Simulation summary

Calculations on silver telluride (Ag$_5$Te$_4$) [I4/m, No. 87] with DFT (r2SCAN) yield a free-carrier plasma frequency of 3.52 eV, a r.m.s. Fermi speed of 5.08 ×10⁵ m/s, a bulk resistivity × electron mean free path of 21.2 ×10⁻¹⁶ Ω m², a smallest principal plasma frequency of 3.38 eV, a largest principal plasma frequency of 3.79 eV and a figure of merit ρλ along the optimal transport axis of 18.5 ×10⁻¹⁶ Ω m².
With DFT (r2SCAN), we obtain for Ca$_3$Ag$_3$Ga intermetallic [C2/m, No. 12] a free-carrier plasma frequency of 3.33 eV, a r.m.s. Fermi speed of 4.14 ×10⁵ m/s, a bulk resistivity × electron mean free path of 20.2 ×10⁻¹⁶ Ω m², a smallest principal plasma frequency of 2.25 eV, a largest principal plasma frequency of 4.04 eV and a figure of merit ρλ along the optimal transport axis of 14.1 ×10⁻¹⁶ Ω m².
Calculations on molybdenum boride (Mo$_2$B$_3$) [Cmcm, No. 63] with DFT (r2SCAN) yield a free-carrier plasma frequency of 5.68 eV, a r.m.s. Fermi speed of 5.44 ×10⁵ m/s, a bulk resistivity × electron mean free path of 8.84 ×10⁻¹⁶ Ω m², a smallest principal plasma frequency of 3.96 eV, a largest principal plasma frequency of 6.71 eV and a figure of merit ρλ along the optimal transport axis of 6.56 ×10⁻¹⁶ Ω m².
Calculations on Zr$_4$Ga$_3$Al intermetallic [Pmm2, No. 25] with DFT (r2SCAN) yield a free-carrier plasma frequency of 3.93 eV, a r.m.s. Fermi speed of 4.54 ×10⁵ m/s, a bulk resistivity × electron mean free path of 14.9 ×10⁻¹⁶ Ω m², a smallest principal plasma frequency of 2.84 eV, a largest principal plasma frequency of 5.28 eV and a figure of merit ρλ along the optimal transport axis of 7.84 ×10⁻¹⁶ Ω m².
Calculations on Pd$_2$PtZn$_3$ intermetallic [P4/mmm, No. 123] with DFT (r2SCAN) yield a free-carrier plasma frequency of 7.31 eV, a r.m.s. Fermi speed of 12.4 ×10⁵ m/s, a bulk resistivity × electron mean free path of 11.6 ×10⁻¹⁶ Ω m², a smallest principal plasma frequency of 6.53 eV, a largest principal plasma frequency of 8.66 eV and a figure of merit ρλ along the optimal transport axis of 8.48 ×10⁻¹⁶ Ω m².
Calculations on Mg$_8$Cu$_2$Zn intermetallic [Immm, No. 71] with DFT (r2SCAN) yield a free-carrier plasma frequency of 5.64 eV, a r.m.s. Fermi speed of 9.32 ×10⁵ m/s, a bulk resistivity × electron mean free path of 15.5 ×10⁻¹⁶ Ω m², a smallest principal plasma frequency of 5.12 eV, a largest principal plasma frequency of 6.22 eV and a figure of merit ρλ along the optimal transport axis of 13.1 ×10⁻¹⁶ Ω m².
With DFT (r2SCAN), we obtain for terbium cobalt silicide (TbCoSi$_3$) [I4mm, No. 107] a free-carrier plasma frequency of 4.03 eV, a r.m.s. Fermi speed of 5.76 ×10⁵ m/s, a bulk resistivity × electron mean free path of 18.7 ×10⁻¹⁶ Ω m², a smallest principal plasma frequency of 3.52 eV, a largest principal plasma frequency of 4.26 eV and a figure of merit ρλ along the optimal transport axis of 18.2 ×10⁻¹⁶ Ω m².
Calculations on CaY$_5$Rh$_6$ intermetallic [Immm, No. 71] with DFT (r2SCAN) yield a free-carrier plasma frequency of 4.84 eV, a r.m.s. Fermi speed of 7.05 ×10⁵ m/s, a bulk resistivity × electron mean free path of 15.4 ×10⁻¹⁶ Ω m², a smallest principal plasma frequency of 4.67 eV, a largest principal plasma frequency of 4.94 eV and a figure of merit ρλ along the optimal transport axis of 14.9 ×10⁻¹⁶ Ω m².